Simulation summary

1. orthorhombic GaTi2Ge3 [No. 38]: r2SCAN meta-GGA energy above hull 4 meV/atom, cohesive energy 4.43 eV/atom, states at Fermi level 0.31 per eV per atom, unenhanced Sommerfeld coefficient 4.32 mJ/(mol K²), density 6.69 g/cm³
2. trigonal Zn2Co2Si [No. 164]: PBEsol+DMFT electronic heat capacity coefficient γ 6.800 mJ/(mol K²)
3. tetragonal FeHf4 [No. 87], at a pressure of 6 GPa: PBEsol+DMFT electronic heat capacity coefficient γ 16.595 mJ/(mol K²)
4. Mo2BeB [Amm2], element: Mo: r²SCAN, harmonic ratio of the lowest phonon gap's upper edge to its lower (1 if there is no gap) by r2SCAN 1.74, zero-point energy by r2SCAN 75.2 meV per atom, vibrational entropy at 298 K by r2SCAN 64.8 J/(mol K), mean frequency of Mo's vibrations by r2SCAN 217 cm⁻¹, mean force constant of Mo by r2SCAN 291 N/m, root-mean-square displacement of Mo along one axis at 0 K by r2SCAN 0.0296 Å
5. tetragonal NiLaAs2 [No. 129]: r2SCAN meta-GGA energy above hull 71 meV/atom, cohesive energy 4.58 eV/atom, states at Fermi level 0.83 per eV per atom, unenhanced Sommerfeld coefficient 7.80 mJ/(mol K²), density 7.05 g/cm³
6. Ac5TlAl5 [P-6m2]: r2SCAN meta-GGA energy above hull 25 meV/atom, cohesive energy 3.82 eV/atom, states at Fermi level 0.66 per eV per atom, unenhanced Sommerfeld coefficient 17.1 mJ/(mol K²), density 7.56 g/cm³, formation energy with spin-orbit coupling -0.403 eV/atom
7. amorphous Si-Ca-B-O-N (cation ratio Si:Ca:B = 65:19:16, N/(N+O) = 0.38): r²SCAN+rVV10 (remark: a learned potential made the glass) vibrational entropy at 300 K 1.62 k_B per atom, zero-point energy 104 meV/atom
8. tetragonal Co2SmGe2 [No. 139]: PBEsol+DMFT electronic heat capacity coefficient γ 9.115 mJ/(mol K²)